triclinic Ti₄SnO₁₀ (P1̄) was studied in r²SCAN (remark: without LO-TO splitting), where its ω_max(Γ) equals 802 cm⁻¹.
monoclinic V₂Mo₂Al (C2/m) was studied in r²SCAN, where its Vzz at the V nucleus equals 1.53 ×10²¹ V/m², its η of the EFG at V equals 0.65, its V NQCC (absolute value) equals 1.92 MHz, its highest V NQR frequency equals 0.394 MHz, its Vzz at the Mo nucleus equals 3.46 ×10²¹ V/m² and its η of the EFG at Mo equals 0.14.
Within HSE06, tetragonal LaIrPdAs₂ (P4/nmm) is found to have a density of states within about 0.4 eV of the Fermi energy of 0.327 states/eV per atom.
A neutral Pt interstitial (Ptᵢ) in trigonal BaIrPtO₆ (P312) (27-atom simulation cell, with respect to the elemental phases) was studied in SevenNet-0 (machine-learned potential), where its E_f equals 1.15 eV.
PdPtB (Pmn21) was studied in r²SCAN, where its orbital-resolved DOS at EF for Pd 4d (eV⁻¹ per Pd atom) equals 0.19, its orbital-resolved DOS at EF for Pt 5d (eV⁻¹ per Pt atom) equals 0.19 and its orbital-resolved DOS at EF for B 2p (eV⁻¹ per B atom) equals 0.21.
Conduction electrons in rhombohedral K₃AuSe₂ (R3̄c) was studied in r2SCAN+SOC, where its S (300 K, doping 1e+18 cm⁻³) equals -420 μV K⁻¹, its S (300 K, doping 1e+19 cm⁻³) equals -228 μV K⁻¹ and its S (300 K, doping 1e+20 cm⁻³) equals -76 μV K⁻¹.
HgZn5S5Se (P3m1) (-2.4% uniaxial strain along [0001]) was studied in TASK, where its median energy of optical transitions equals 7.521 eV.
The (110) surface of Ti2Pd2GaBi (I-42d) (4.3 Å film) was studied in HSE03 (remark: doubtful: the gap is so narrow that the bands may be crossed or inverted), where its computed minimum vertical band gap equals 0.254 eV.
A F dopant on a S site (F(S)) in monoclinic Bi₂AsS₂ (C2/m) (Wyckoff position 4i (0.33, 0, 0.42), at the chemical potential limit that most favours the defect) was studied in r2SCAN+rVV10 with HSE06 band edges (remark: further charges may be stable), where its defect formation energy with EF halfway between the VBM and CBM equals 0.65 eV.
Within r²SCAN, orthorhombic Mg₂RhAu₅ (Pbam) is found to have an absorption cross section per unit volume of a small sphere in water from 400 to 700 nm of 16 μm²/μm³ and an absorption cross section per unit volume of a small sphere in water from 700 to 1350 nm of 3.8 μm²/μm³.
The (101) surface of Rb2WS4 (Pnma) (ending in Rb over 2 S and S) was studied in r2SCAN+rVV10, where its perpendicular relaxation of the outermost rubidium atoms away from the slab's central plane equals -0.32 Å.
TiPt5 (Cmmm) was studied in r²SCAN, where its mean ε2 over 800–2500 nm (interband only, no Drude term) equals 46.
KSrP (F-43m) was studied in rSCAN, where its electron effective mass m* equals 0.24 m₀.
Within HSE06+D3(BJ), a sheet of Sb2Te5 (C2/m) (1 layer) is found to have a surface electron affinity of 4.18 eV.
orthorhombic Mg₂ZrZn (Pmma) was studied in r²SCAN, where its resistivity × MFP, worst axis equals 30.8 ×10⁻¹⁶ Ω m².
Within PET-MAD-S 1.6 (machine-learned potential), trigonal Sn₆Ge₅Pb (P3m1) is found to have a bulk modulus of 46 GPa.
orthorhombic LaIr₂Ga₃ (Cmcm) was studied in r²SCAN, where its hyperbolic bandwidth equals 0.00 eV and its mean ε2 over 800–2500 nm (interband only, no Drude term) equals 34.
A (100)-oriented surface of tetragonal NbNi₂Si₂ (I4/mmm) (film thickness 7.2 Å) was studied in r²SCAN, where its average nearest-neighbor distance equals 2.300 Å, its film thickness t from the outermost nuclear positions equals 5.782 Å and its closest atom–atom distance equals 2.206 Å.
Sr2GaSbO6 (I4/m) was studied in LDA, where its mean electronic dielectric constant ε∞ equals 4.408, its n∞ (orientational average) equals 2.099 and its optical anisotropy Δn (ne − no) equals 0.005.
Within r²SCAN, trigonal NaNi₂S₃ (P3̄m1) is found to have an energy separation between the two highest valence bands of 0.02 eV.
Within r²SCAN, orthorhombic Ca₂FeN₂ (Pnma) is found to have a T_ord (mean field) of 1240 K, a paramagnetic Curie temperature θp of -1230 K and an energy span of the magnon dispersion of 195 meV.
monoclinic Mg₃Hf₂ZrN₆ (C2/m) was studied in r²SCAN, where its G-modulus equals 140 GPa, its Young's modulus equals 339 GPa, its Poisson ratio equals 0.21, its mass density equals 7.41 g/cm^3, its hydrostatic bulk modulus equals 193 GPa and its universal anisotropy index A^U equals 0.71.
TmRuB2 (Pnma) was studied in r²SCAN, where its reflection dip wavelength λ_dip equals 450 nm and its reflectance R(λ_dip) equals 41 %.
Within r²SCAN, orthorhombic Mo₂Ir₅Pd (Amm2) is found to have an average atomic basin volume of molybdenum from Bader analysis of 11.8 Å³, an average atomic basin volume of iridium from Bader analysis of 15.7 Å³ and an average atomic basin volume of palladium from Bader analysis of 13.6 Å³.
Within r²SCAN, trigonal Zr₂Co₃CuAl₂ (P3m1) is found to have a G-modulus of 70.5 GPa, a Young's modulus of 180 GPa, a Poisson ratio of 0.28, a mass density of 6.64 g/cm^3, a hydrostatic bulk modulus of 134 GPa and a universal anisotropy index A^U of 0.05.
Within r2SCAN+rVV10, tetragonal K₂InAlSe₄ (I4̄) is found to have a formation energy from the elements of -1.18 eV per atom.
tetragonal Pt₃Al (I4/mcm) was studied in r²SCAN, where its intensity reflection coefficient at 450 nm equals 64 %, its intensity reflection coefficient at 550 nm equals 60 %, its intensity reflection coefficient at 633 nm equals 55 % and its intensity reflection coefficient at 650 nm equals 54 %.
Within r2SCAN+rVV10, a random mixed crystal of MgTe₀.₉₇₉O₀.₀₂₁ (P6₃mc) is found to have an enthalpy of mixing of 17.8 meV per atom, a regular-solution interaction parameter of 1.740 eV per shared site, a mass density of 3.80 g/cm^3 and a relative volume deviation from Vegard's law of -0.3 %.
Within HSE06, a (101)-oriented surface of tetragonal Al₈Si (I4/mmm) (film thickness 7.2 Å) (remark: doubtful: it includes the strain energy of another functional's geometry) is found to have a surface formation energy of 1.01 J/m².
Within r2SCAN+U, a (101̄1)-oriented surface of trigonal BaMgNiF₆ (P3̄1c) (F termination above F and Mg, from the bulk band edges) is found to have a surface electron affinity of 2.01 eV.
Within r2SCAN+rVV10, amorphous As40Te34Se26 (remark: a learned potential made the glass) is found to have a constant-volume specific heat (harmonic approximation, 100 K) of 0.199 J/g·K, a constant-volume specific heat (harmonic approximation, 150 K) of 0.230 J/g·K, a constant-volume specific heat (harmonic approximation, 200 K) of 0.244 J/g·K, a constant-volume specific heat (harmonic approximation, 250 K) of 0.251 J/g·K, a constant-volume specific heat (harmonic approximation, 300 K) of 0.255 J/g·K and a constant-volume specific heat (harmonic approximation, 400 K) of 0.260 J/g·K.
Within r²SCAN, monoclinic Ba₅Ni (Cm) is found to have an orbital-resolved DOS at EF for Ba 5d (eV⁻¹ per Ba atom) of 0.33 and an orbital-resolved DOS at EF for Ni 3d (eV⁻¹ per Ni atom) of 0.093.